Simulation summary

1. C3 V5 W1 (P3m1), cell parameters taken from Nb5WC3: r²SCAN average nearest-neighbour interatomic distance 2.088 Å, avg. NN distance at the V site (3 neighbors) 2.081 Å